Simulation summary

According to HSEsol, tetragonal Br₄K₂Sr in I4̄2d has a conventional cell volume of 871.9 Å³ and a number of formula units Z of 4.
At the DFT-r2SCAN level, monoclinic SSeSr₃Te in C2/m shows a conventional cell volume of 768.6 Å³ and a number of formula units Z of 4.
At the DFT-r2SCAN level, MgLaYAl in F-43m shows a conventional cell volume (16 atoms) of 432.4 Å³.
According to PET-OMat-S (machine-learned potential), Al2PAs in R3m has a conventional cell volume (hexagonal axes) of 266.0 Å³, a number of formula units Z of 3 and a volume per atom of 22.16 Å³.
At the DFT-r2SCAN level, KFe(OH)F3 in Pnma shows a conventional cell volume of 366.2 Å³ and a number of formula units Z of 4.
According to r2SCAN+rVV10, tetragonal CdNa₂Se₂ in P4̄m2 has a conventional cell volume of 132.1 Å³ and a number of atoms in the cell of 5.
At the DFT-r2SCAN level, tetragonal GaN in P4₂/mnm shows a conventional cell volume (Z = 4) of 95.12 Å³.
According to PW91, zinc-blende CdSe in F-43m has a conventional cell volume (Z = 4) of 238.2 Å³.
According to DFT-r2SCAN, cubic Au₄NaRb in F4̄3m has a conventional cell volume of 528.2 Å³ and a number of formula units Z of 4.
At the DFT-PBEsol level, tetragonal Ir₄Mg₂Si₄Sr in I4̄2m shows a conventional cell volume of 391.1 Å³ and a number of formula units Z of 2.
At the DFT-PBEsol level, monoclinic Cu₄In₂SbSn in Pm shows a conventional cell volume of 140.7 Å³, a number of formula units Z of 1 and a volume per atom of 17.58 Å³.
At the DFT-r2SCAN level, orthorhombic Ir₂NiRuSi₈ in Cmmm shows a conventional cell volume of 350.3 Å³ and a number of formula units Z of 2.
According to DFT-PBE, CrO(OH) in P213 has a conventional cell volume (16 atoms) of 121.8 Å³.
According to DFT-r2SCAN, Hf3Zr3AlBi2 in P-62m has a conventional cell volume (Z = 1) of 203.8 Å³.
According to SevenNet-0 (machine-learned potential), rhombohedral Ga₂InO₆Sc in R3 has a conventional cell volume (hexagonal axes, Z = 3) of 338.2 Å³ and a volume per atom of 11.27 Å³.
At the r2SCAN+D3(BJ) level, ScInS3 in P21/m shows a conventional cell volume of 244.4 Å³, a number of atoms in the cell of 10 and a volume per atom of 24.44 Å³.
At the GAM level, orthorhombic TaW₇ in Immm shows a conventional cell volume of 258.4 Å³, a number of formula units Z of 2 and a volume per atom of 16.15 Å³.
According to DFT-r2SCAN, tetragonal Pt₅Ru in P4/mmm has a conventional cell volume (6 atoms) of 89.88 Å³ and a volume per atom of 14.98 Å³.
At the SevenNet-l3i5 (machine-learned potential) level, orthorhombic Li₂O₃Si in Cmc2₁ shows a conventional cell volume of 245.2 Å³ and a number of formula units Z of 4.
At the DFT (LDA) level, wurtzite InN shows a conventional cell volume (4 atoms) of 60.09 Å³.
According to DFT-r2SCAN, tetragonal CuGaS₄Sn in I4̄ has a conventional cell volume (14 atoms) of 305.8 Å³ and a volume per atom of 21.84 Å³.
At the PET-OMat-S (machine-learned potential) level, tetragonal HfNi₂Si₂ in I4/mmm shows a conventional cell volume of 135.3 Å³ and a number of atoms in the cell of 10.
At the PW91 level, monoclinic AsIn₃PSb in Pm shows a conventional cell volume (Z = 2) of 371.4 Å³ and a volume per atom of 30.95 Å³.
According to DFT-PBEsol, cubic Ga₄PSb₃ in P4̄3m has a conventional cell volume of 210.1 Å³ and a number of formula units Z of 1.
According to r2SCAN+U, triclinic Co₂Li₅Ni₃O₁₀ in P1̄ has a conventional cell volume (20 atoms) of 166.6 Å³.
At the PET-OMat-S (machine-learned potential) level, tetragonal AsBr₂ClSr₃ in P4/mmm shows a conventional cell volume (7 atoms) of 242.9 Å³.
At the DFT-PBE level, rock salt CTi shows a conventional cell volume (8 atoms) of 81.52 Å³.
According to DFT-r2SCAN, rhombohedral GaMoO₂ in R3̄m has a conventional cell volume (hexagonal axes, Z = 3) of 135.8 Å³.
At the MACE-MPA-0 (machine-learned potential) level, cubic BiNa₂Rb in Fm3̄m shows a conventional cell volume of 533.5 Å³ and a number of formula units Z of 4.
According to DFT-r2SCAN, Cd3SeTe2 in C2/c has a conventional cell volume (24 atoms) of 642.6 Å³ and a volume per atom of 26.77 Å³.
At the DFT-PBEsol level, orthorhombic Ni₂Ti in Immm shows a conventional cell volume of 71.77 Å³ and a number of formula units Z of 2.
According to DFT-PBEsol, cubic HfKO₆ScTi in F4̄3m has a conventional cell volume (Z = 4) of 491.6 Å³ and a volume per atom of 12.29 Å³.